First-principles data

With PBEsol, we obtain for monoclinic Ag8In2Ga [C2/m, No. 12] a unit cell volume (Z = 2) of 382.5 Å³ and a volume per atom of 17.38 Å³.

With PET-OMat-S (machine-learned potential), we obtain for tetragonal Mn2FeCoNi12 [I4/mmm, No. 139] a cell volume V (32 atoms) of 355.6 Å³.

Calculations on elpasolite Rb2KYF6 [Fm-3m, No. 225] with r2SCAN yield a unit cell volume of 808.8 Å³ and a number of formula units Z of 4.

With PBEsol, we obtain for MgAg2Al2 [P-1] a volume of the conventional unit cell of 86.04 Å³ and a number of atoms in the cell of 5.

With PBE+D3(BJ), we obtain for trigonal WMoSSe3 [P3m1, No. 156] a conventional cell volume of 114.7 Å³ and a number of formula units Z of 1.

Calculations on tetragonal TiNiZn2 [P4/mmm, No. 123] with SevenNet-0 (machine-learned potential) (remark: doubtful: it relaxed to a cell whose proportions differ from the given one's by over 8%) yield a unit cell volume of 54.73 Å³ and a number of atoms in the cell of 4.

Calculations on monoclinic BiAsO [P2_1/m, No. 11] with r2SCAN yield a volume of the unit cell of 123.1 Å³ and a number of formula units Z of 2.

Calculations on tetragonal SrZnAsF [P4/nmm, No. 129] with HSE06 yield a unit cell volume (8 atoms) of 155.4 Å³ and a volume per atom of 19.43 Å³.

With r²SCAN+rVV10, we obtain for rock-salt BaPo a volume of the conventional unit cell of 365.2 Å³ and a number of atoms in the cell of 8.

With PBEsol, we obtain for tetragonal Al2Te5 [I4/m, No. 87] a unit cell volume (14 atoms) of 427.0 Å³.

With r2SCAN, we obtain for monoclinic PdAuF5 [C2/c, No. 15] a conventional cell volume (28 atoms) of 439.3 Å³ and a volume per atom of 15.69 Å³.

Calculations on Hf4Ti4C5 [C2/m] with SevenNet-l3i5 (machine-learned potential) yield a unit cell volume (Z = 2) of 364.2 Å³.

With r²SCAN+D3(BJ), we obtain for tetragonal FeI4 [I-42m, No. 121] a volume of the conventional unit cell of 381.7 Å³, a number of atoms in the cell of 10 and a volume per atom of 38.17 Å³.

With r2SCAN, we obtain for orthorhombic Mg3SeTe2 [Imm2, No. 44] a unit-cell volume (Z = 2) of 372.0 Å³ and a volume per atom of 31.00 Å³.

Calculations on tetragonal Ti2MoNi [P4/mmm, No. 123] with r2SCAN yield a cell volume V (Z = 1) of 58.28 Å³ and a volume per atom of 14.57 Å³.

Calculations on CdMgPtSb [F-43m] with PBEsol yield a volume of the unit cell of 310.6 Å³ and a number of formula units Z of 4.

With LDA, we obtain for orthorhombic NbWO4 [F222, No. 22] a conventional cell volume (24 atoms) of 261.9 Å³.

With MACE-MPA-0 (machine-learned potential), we obtain for Sr2HfTiO6 [I4/m] a unit cell volume (20 atoms) of 261.7 Å³.

With vdW-DF-C09, we obtain for NiCu2 [I4/mmm] a cell volume (Z = 2) of 65.42 Å³.

With r2SCAN, we obtain for monoclinic Bi4V2O11 [Cm, No. 8] a unit cell volume (34 atoms) of 484.2 Å³.

With MACE-MPA-0+D3(BJ) (machine-learned potential), we obtain for orthorhombic Ge2N2O [Imm2, No. 44] a unit cell volume of 136.8 Å³ and a number of formula units Z of 2.

With r2SCAN, we obtain for orthorhombic Co2Ni2AsP [Imma, No. 74] a unit cell volume of 277.9 Å³, a number of atoms in the cell of 24 and a volume per atom of 11.58 Å³.

With HSE06, we obtain for monoclinic FeNi2Te4 [C2/m, No. 12] a volume of the unit cell (14 atoms) of 276.8 Å³ and a volume per atom of 19.77 Å³.

With PET-OMat-S (machine-learned potential), we obtain for tetragonal HfGeO4 [P4/mmm, No. 123] a cell volume V of 61.53 Å³ and a number of formula units Z of 1.

With r2SCAN, we obtain for tetragonal BaMo2O6 [P4/mmm, No. 123] a unit-cell volume of 120.6 Å³ and a number of formula units Z of 1.

With r²SCAN+D3(BJ), we obtain for L12 NbRu3 a cell volume (Z = 1) of 57.34 Å³.

Calculations on hexagonal WN [P-6m2, No. 187] with PBE+SOC yield a cell volume V of 20.61 Å³, a number of formula units Z of 1 and a volume per atom of 10.31 Å³.

With vdW-DF3-opt1, we obtain for tetragonal CaWS4 [I4_1/a, No. 88] a unit-cell volume of 560.4 Å³, a number of atoms in the cell of 24 and a volume per atom of 23.35 Å³.

Calculations on Pb3HgTe4 [P1] with PBEsol yield a unit cell volume of 523.3 Å³, a number of atoms in the cell of 16 and a volume per atom of 32.70 Å³.

With PBE, we obtain for monoclinic HfSi3O8 [C2, No. 5] a volume of the conventional unit cell (24 atoms) of 440.0 Å³.

With r2SCAN, we obtain for Y4NS3 [Cmmm] a unit cell volume of 313.2 Å³, a number of formula units Z of 2 and a volume per atom of 19.57 Å³.

With r²SCAN+D3(BJ), we obtain for rhombohedral LaBr3 [R-3, No. 148] a unit cell volume (hexagonal axes, 24 atoms) of 964.2 Å³.